formula & symmetry & method & result \\
\hline
Cd2STe & I41/amd & r2SCAN & unit cell volume 388.3 Å³; number of formula units Z 4 \\
MnFeN2 & R3m & r2SCAN & unit cell volume (hexagonal axes) 129.6 Å³; number of formula units Z 3 \\